DFT results

- Ge2MgRhSr (space group I-4m2): DFT (r2SCAN) states at the Fermi level 0.65 per eV per atom
- Hf6NZn6 (space group Fd-3m): DFT (r2SCAN) states at the Fermi level 0.80 per eV per atom
- Y2Co2Ge2C (space group C2/m): DFT (r2SCAN) states at the Fermi level 0.48 per eV per atom
- Ca2Ga3Rh2Sn (space group Cm): DFT (r2SCAN) states at the Fermi level 0.46 per eV per atom
- Ga3Ru4Zr2 (space group C2/m): DFT (r2SCAN) states at the Fermi level 0.39 per eV per atom
- MgHfNiPt (space group F-43m): DFT (r2SCAN) states at the Fermi level 0.46 per eV per atom
- Ag2CuIn4 (space group C2/m): DFT (r2SCAN) states at the Fermi level 0.36 per eV per atom
- Ti4Ta2In (space group C2/m): DFT (r2SCAN) states at the Fermi level 0.94 per eV per atom
- Ga3Sr2 (space group Fdd2): DFT (r2SCAN) states at the Fermi level 0.54 per eV per atom
- AgBi (space group P2_1/m): r2SCAN+rVV10 states at the Fermi level 0.43 per eV per atom
- Ag2Mg3Y2 (space group C2/m): DFT (r2SCAN) states at the Fermi level 0.63 per eV per atom
- As4Hf3NiPd3 (space group Pm): DFT (r2SCAN) states at the Fermi level 0.078 per eV per atom
- GeIr5Ti6 (space group C2/m): DFT (r2SCAN) states at the Fermi level 0.45 per eV per atom
- CaScBi (space group P4/nmm): r2SCAN+rVV10 states at the Fermi level 0.69 per eV per atom
- GaMg2Pd4Sn (space group R-3m): DFT (r2SCAN) states at the Fermi level 0.29 per eV per atom
- Co2Ga4La3 (space group C2/m): DFT (r2SCAN) states at the Fermi level 0.61 per eV per atom